rhombohedral ordered Cd0.25Hg0.75Te (R3m) by GGA-PBEsol -> lowest optical phonon at the zone centre (negative if imaginary) 18.36 cm⁻¹, lattice thermal conductivity across the c axis at 300 K 1.820 W/(m K)
triclinic C26H32Cd2N6O12 (P-1) by r2SCAN+rVV10 -> electron effective mass 11.00 electron masses